We ran r2SCAN+U on 6H delafossite AgCoO2 (P63/mmc) and found that its mean free path at which the normalized cumulative κph reaches 0.5 at 300 K in r²SCAN+U BTE calculations is 85.7 nm, its directionally averaged isotopically pure lattice thermal conductivity κ_lat at 300 K from the Boltzmann transport equation with r²SCAN+U is 80.64 W/(m K) and its four-phonon contribution to the total scattering rate of heat-carrying phonons at 300 K (BTE, r2SCAN+U) is 9.7 %.